Q: What does HSE06 give for an O–Sn defect pair (O(C)–Sn(C)) in diamond (C)?
A: The binding energy (positive if they attract) (Fermi level at the valence band's top) is 2.78 eV, the binding energy (positive if they attract) (Fermi level at mid-gap) is 3.57 eV, the binding energy (positive if they attract) (Fermi level at the conduction band's bottom) is 5.06 eV and the binding energy (positive if they attract) (between neutral defects) is 3.57 eV.

Q: What does r²SCAN0 give for PbBrF (space group P4/nmm)?
A: The elastic constant C33 is 33.2 GPa, the elastic constant C44 is 20.0 GPa and the elastic constant C66 is 30.7 GPa.

Task: estimate the r²SCAN shifted to the HSE06 gap result for Rb3LaV2O8 (space group P21/m).
Answer: onset of direct absorption at 1 per μm 5.38 eV, theoretical onset above band gap 0.05 eV, onset of direct absorption at 10 per μm 5.49 eV, direct absorption at 589 nm 0.00 per μm and efficiency of an ideal solar cell 0.5 μm thick by direct absorption 0.0 %

Task: estimate the r²SCAN + SOC result for Y2CoGaC (space group P4/mmm).
Answer: orbital moments (spins along c, Co) 0.075 μB and orbital moments (spins along a, Co) 0.051 μB

Q: What does r²SCAN give for a neutral N monovacancy (V(N)) in Ti4GeN2 (space group Cmcm) (N-rich)?
A: The unrelaxed formation energy is 4.42 eV and the change of net moment is 0.0 μB.

Task: estimate the r²SCAN result for AgTaO3 (space group Pm-3m).
Answer: mean electron mass 0.36 electron masses

Task: estimate the LDA result for RbICl2 (space group R-3m).
Answer: lowest optical phonon at the zone centre (negative if imaginary) 39.37 cm⁻¹

Q: What does r²SCAN+rVV10 give for Tl2CuCl2F2 (space group Cmce)?
A: The distance to the next valence band of its spin is 0.00 eV.

Task: estimate the r²SCAN result for Sc2NiAl8 (space group P4/mmm).
Answer: work of adhesion to Cu(001) by r2SCAN 2.93 J/m²

Q: What does r²SCAN give for La3InCrS7 (space group P1)?
A: The rms displacement at 298 K (Cr, a) is 0.113 Å, the rms displacement at 298 K (Cr, b) is 0.098 Å, the rms displacement at 298 K (Cr, c) is 0.100 Å, the rms displacement at 298 K (S, a) is 0.111 Å, the rms displacement at 298 K (S, b) is 0.100 Å and the rms displacement at 298 K (S, c) is 0.100 Å.

Q: What does r²SCAN give for the (010) surface plane of hexagonal tungsten bronze-type AlF3 (half a plane of Al termination above F, from the bulk band edges)?
A: The surface electron affinity is 2.8 eV.

Task: estimate the HSE06 result for Ag7In (space group Fm-3m).
Answer: density of states within about 0.4 eV of the Fermi level 0.195 states/eV per atom

Task: estimate the r²SCAN result for LaPd8In2 (space group C2/m).
Answer: unscreened plasma energy of free electrons 3.83 eV, least unscreened plasma energy over polarisations 3.45 eV, plasmonic quality −ε1/ε2 at 633 nm 0.12, sunlight absorbed by an opaque piece 40 %, daylight through a 10 nm film 26 % and width of hyperbolic range 0.00 eV

Task: estimate the r²SCAN result for Sr3Pt8Ge (space group R3m).
Answer: states at Fermi level with spin-orbit coupling 0.55 per eV per atom

Task: estimate the r²SCAN0 result for Ge on the N site (Ge(N)) in CuH6N2Br (space group C2/c) (1 in every 12 substituted) (remark: doubtful).
Answer: net spin moment of the cell 0.000 μB and largest spin moment on one atom 0.155 μB

Q: What does r²SCAN give for amorphous Nb22Zr78 alloy (remark: a learned potential made the glass)?
A: The density is 6.85 g/cm³.

Task: estimate the r²SCAN+rVV10 with HSE06 band edges result for S on N's site in CdCON2H4Cl2 (space group P-1) (site 2i at 0.48 0.06 0.8, in equilibrium with the phases into which the crystal would decompose).
Answer: formation energy with Fermi level at valence band top (charge 0) 4.19 eV and formation energy with Fermi level at valence band top (charge -1) 7.02 eV

Q: What does GGA-PBEsol give for the (110) surface of Ca4YSe5 (space group I4/m) (13.0 Å film)?
A: The density of states within about 0.2 eV of the Fermi level is 0.247 states/eV per atom.

Q: What does r²SCAN+rVV10 give for C12H10CuIN4 (space group P-1)?
A: The nearest neighbours (C–H) is 1.08 Å, the nearest neighbours (C–N) is 1.32 Å, the nearest neighbours (C–C) is 1.36 Å, the nearest neighbours (Cu–N) is 1.90 Å and the nearest neighbours (Cu–I) is 2.64 Å.

Task: estimate the HSE06 result for CsLiEu2O4 (space group Cmcm).
Answer: theoretical band gap 2.9 eV

Q: What does LAK give for Fe3IrSi4 (space group R3)?
A: The density of states within about 0.2 eV of the Fermi level is 0.432 states/eV per atom, the spin polarisation near the Fermi level is -35.71 % and the largest spin moment on one atom is 1.586 μB.

Q: What does MACE-MPA-0+D3(BJ) (machine-learned potential) give for Ba2LuO3Br (space group P4/nmm)?
A: The lowest optical phonon at the zone centre (negative if imaginary) is 28.30 cm⁻¹.

Task: estimate the r²SCAN+rVV10 result for Cs4PbCl6 (space group R-3c).
Answer: energy of formation -2.1 eV per atom

Task: estimate the r²SCAN result for Ca4Nb2O9 (space group P21/c).
Answer: rms displacement along one axis at 298 K (Ca) 0.086 Å, rms displacement along one axis at 298 K (Nb) 0.062 Å and rms displacement along one axis at 298 K (O) 0.088 Å